DFT results

Task: estimate the DFT-r2SCAN result for rhombohedral Yb₅Tm₂O₈ (R3̄m, rhombohedral).
Answer: unit-cell volume (hexagonal axes, Z = 3) 603.9 Å³

Q: What does N12 give for Hf2MoN (Immm)?
A: The unit-cell volume is 125.0 Å³ and the number of formula units Z is 2.

Q: What does SevenNet-0 (machine-learned potential) give for monoclinic AlFeMnSb (P2₁, monoclinic)?
A: The unit-cell volume is 117.2 Å³ and the number of formula units Z is 2.

Q: What does DFT-r2SCAN give for D022 Ni₃Ta (I4/mmm, tetragonal)?
A: The unit-cell volume is 96.04 Å³ and the number of formula units Z is 2.

Q: What does DFT-r2SCAN give for C15 Os₂La (Fd3̄m, cubic)?
A: The unit-cell volume is 460.8 Å³ and the number of atoms in the cell is 24.

Q: What does DFT-PBEsol give for orthorhombic ordered SrZr₀.₅Ti₀.₅O₃ (Pmm2, orthorhombic)?
A: The unit-cell volume (10 atoms) is 131.5 Å³.

Task: estimate the mBEEF result for Pd6Mg2B (Fm-3m).
Answer: unit-cell volume 513.5 Å³ and number of atoms in the cell 36

Task: estimate the EAM (force field) result for tetragonal Co₄Fe₃ (I4/mmm, tetragonal).
Answer: unit-cell volume 158.5 Å³, number of formula units Z 2 and volume per atom 11.32 Å³

Q: What does BEEF-vdW give for orthorhombic MoTa₅ (Cmmm, orthorhombic)?
A: The unit-cell volume is 214.7 Å³ and the number of atoms in the cell is 12.

Task: estimate the DFT (LDA) result for CuPt-ordered Ga₂AsSb.
Answer: unit-cell volume (hexagonal axes) 300.2 Å³ and number of formula units Z 3

Task: estimate the DFT-PBEsol result for SrPbGe2O6 (P4/mmm).
Answer: unit-cell volume 111.6 Å³ and number of atoms in the cell 10

Q: What does DFT-r2SCAN give for Rh3Ge (I4/mcm)?
A: The unit-cell volume is 222.4 Å³ and the number of formula units Z is 4.